- Mg2Y6ON in Fm-3m: DFT (r2SCAN) energy above hull 9 meV/atom, cohesive energy 4.66 eV/atom, states at Fermi level 0.45 per eV per atom, unenhanced Sommerfeld coefficient 10.7 mJ/(mol K²), density 4.43 g/cm³
- Cd7ZnTe8 in F-43m: r²SCAN+rVV10 vibrational entropy (50 K) 163 J/(mol K), vibrational entropy (100 K) 350 J/(mol K), vibrational entropy (200 K) 597 J/(mol K), vibrational entropy (298 K) 750 J/(mol K), vibrational entropy (600 K) 1026 J/(mol K), vibrational entropy (1000 K) 1227 J/(mol K)
- GaInAg2Se4 in I-4: r²SCAN+rVV10, harmonic, at constant volume harmonic heat capacity at 298 K by r2SCAN 191.2 J/(mol K)
- Ga2ZnAuLa in I-4m2: DFT (r2SCAN) energy above hull 10 meV/atom, cohesive energy 3.57 eV/atom, states at Fermi level 0.34 per eV per atom, unenhanced Sommerfeld coefficient 4.00 mJ/(mol K²), density 8.91 g/cm³, formation energy with spin-orbit coupling -0.684 eV/atom
- Ba2MnPt3Sb4 in P-4m2: r²SCAN+rVV10 energy above hull 45 meV/atom, cohesive energy 4.61 eV/atom, states at Fermi level 0.37 per eV per atom, unenhanced Sommerfeld coefficient 8.7 mJ/(mol K²), density 9.58 g/cm³, formation energy with spin-orbit coupling -0.842 eV/atom
- GaIrBa2N in P4/mmm: r²SCAN+rVV10 energy above hull 122 meV/atom, cohesive energy 4.51 eV/atom, states at Fermi level 0.46 per eV per atom, unenhanced Sommerfeld coefficient 5.40 mJ/(mol K²), density 7.18 g/cm³, formation energy with spin-orbit coupling -0.528 eV/atom
- PdTiSi in Pnma: DFT (r2SCAN) energy above hull 0.0 meV/atom, cohesive energy 5.35 eV/atom, states at Fermi level 0.13 per eV per atom, unenhanced Sommerfeld coefficient 0.96 mJ/(mol K²), density 6.87 g/cm³
- RuMoNb2 in P4/mmm: PET-OMAD-S (machine-learned potential) lowest optical phonon at the zone centre (negative if imaginary) 139.9 cm⁻¹, mean linear thermal expansion coefficient at 300 K 6.649 10⁻⁶/K, thermal expansion coefficient across the c axis at 300 K 5.810 10⁻⁶/K, thermal expansion coefficient along the c axis at 300 K 8.328 10⁻⁶/K, mean Grüneisen parameter at 300 K 1.810, heat capacity at constant pressure at 300 K 94.64 J/(mol K)
- hexagonal Ta2N in P-31m: r²SCAN, harmonic ratio of the lowest phonon gap's upper edge to its lower by r2SCAN (1 if there is no gap) 2.17, zero-point energy by r2SCAN 55.0 meV per atom, vibrational entropy at 298 K by r2SCAN 75.0 J/(mol K) [experimental value: Ta2N (hexagonal): standard entropy 74.5 J/(mol K) (298 K)]
- In2Pt3Ba in P6/mmm: DFT (r2SCAN) energy above hull 6 meV/atom, cohesive energy 4.73 eV/atom, states at Fermi level 0.28 per eV per atom, unenhanced Sommerfeld coefficient 3.90 mJ/(mol K²), density 12.14 g/cm³, formation energy with spin-orbit coupling -0.716 eV/atom
- SnAgSr2 in P4/mmm: DFT (r2SCAN) energy above hull 87 meV/atom, cohesive energy 2.94 eV/atom, states at Fermi level 0.44 per eV per atom, unenhanced Sommerfeld coefficient 4.12 mJ/(mol K²), density 5.31 g/cm³, formation energy with spin-orbit coupling -0.506 eV/atom
- SnIn3Y2Te6 in C2/m: r²SCAN+rVV10 energy above hull 66 meV/atom, cohesive energy 3.78 eV/atom, states at Fermi level 0.30 per eV per atom, unenhanced Sommerfeld coefficient 8.4 mJ/(mol K²), density 6.04 g/cm³, formation energy with spin-orbit coupling -0.846 eV/atom
- Al3CoPt2 in P4/mmm, [110] axis strained uniaxially by +0.75%: PBEsol+DMFT electronic heat capacity coefficient γ 11.622 mJ/(mol K²)
- VCr3Ru4 in Im-3m: PBEsol+DMFT electronic heat capacity coefficient γ 92.00 mJ/(mol K²)
- Ba3Sr in P4/mmm: DFT (r2SCAN) energy above hull 0.0 meV/atom, cohesive energy 2.00 eV/atom, states at Fermi level 0.69 per eV per atom, unenhanced Sommerfeld coefficient 6.56 mJ/(mol K²), density 3.19 g/cm³
- Ni3SnN in Pm-3m: PBEsol+DMFT electronic heat capacity coefficient γ 11.960 mJ/(mol K²)
- Al2NiTa6 in P-62m: DFT (r2SCAN) energy above hull 75 meV/atom, cohesive energy 6.83 eV/atom, states at Fermi level 0.54 per eV per atom, unenhanced Sommerfeld coefficient 11.52 mJ/(mol K²), density 13.23 g/cm³, formation energy with spin-orbit coupling -0.220 eV/atom
- Y6Te2S in C2/m: r²SCAN+rVV10 energy above hull 15 meV/atom, cohesive energy 5.02 eV/atom, states at Fermi level 0.75 per eV per atom, unenhanced Sommerfeld coefficient 15.93 mJ/(mol K²), density 5.57 g/cm³, formation energy with spin-orbit coupling -1.221 eV/atom
- Zr3PtNi2Zn3 in P-62m, (10-10) surface, 18.0 Å film: PBEsol+DMFT electronic heat capacity coefficient γ 16.308 mJ/(mol K²)
- Cd2PdSr in Cmcm: DFT (r2SCAN) energy above hull 0.0 meV/atom, cohesive energy 2.53 eV/atom, states at Fermi level 0.55 per eV per atom, unenhanced Sommerfeld coefficient 5.20 mJ/(mol K²), density 7.23 g/cm³
- W3Dy2O12 in C2/c: DFT (r2SCAN) vibrational entropy (50 K) 36 J/(mol K), vibrational entropy (100 K) 109 J/(mol K), vibrational entropy (200 K) 248 J/(mol K), vibrational entropy (298 K) 360 J/(mol K), vibrational entropy (600 K) 609 J/(mol K), vibrational entropy (1000 K) 811 J/(mol K) [experimental value: standard entropy 389 J/(mol K) (298 K)]
- MoTa4HfSi4 in P4/m: PBEsol+DMFT electronic heat capacity coefficient γ 15.07 mJ/(mol K²)
- Sc2InYN4 in R-3m: DFT (PBEsol) heat capacity at constant pressure at 300 K 162.88 J/(mol K), entropy at 298.15 K 153.20 J/(mol K), long-wavelength refractive index (mean over directions) 3.200
- MnCu6Zn in C2/m: DFT (r2SCAN) energy above hull 9 meV/atom, cohesive energy 3.56 eV/atom, states at Fermi level 0.28 per eV per atom, unenhanced Sommerfeld coefficient 5.20 mJ/(mol K²), density 8.62 g/cm³